r2SCAN predicts that MgPd6Sb (P4/mmm) has a field gradient Vzz (Mg) of -0.28 ×10²¹ V/m², a field gradient's asymmetry (Mg) of 0.00, a quadrupole coupling size (Mg) of 1.33 MHz, a highest NQR line (Mg) of 0.399 MHz, a field gradient Vzz (Sb) of 0.70 ×10²¹ V/m² and a field gradient's asymmetry (Sb) of 0.00.
r2SCAN predicts that TiNb2Mn (I4/mmm) has a field gradient Vzz (Ti) of 0.60 ×10²¹ V/m², a field gradient's asymmetry (Ti) of 0.00, a quadrupole coupling size (Ti) of 3.60 MHz, a highest NQR line (Ti) of 0.771 MHz, a field gradient Vzz (Mn) of -0.78 ×10²¹ V/m² and a field gradient's asymmetry (Mn) of 0.00.
r2SCAN gives FeLaSi<sub>2</sub> (Cmcm) a field gradient Vzz (La) of -3.44 ×10²¹ V/m², a field gradient's asymmetry (La) of 0.82, a quadrupole coupling size (La) of 17.1 MHz, a highest NQR line (La) of 3.41 MHz, a field gradient Vzz (Fe) of -1.36 ×10²¹ V/m² and a field gradient's asymmetry (Fe) of 0.45.
r2SCAN predicts that CuCaP (P-6m2) has a field gradient Vzz (Ca) of -0.89 ×10²¹ V/m², a field gradient's asymmetry (Ca) of 0.00, a quadrupole coupling size (Ca) of 0.879 MHz, a highest NQR line (Ca) of 0.188 MHz, a field gradient Vzz (Cu) of 10.8 ×10²¹ V/m² and a field gradient's asymmetry (Cu) of 0.00.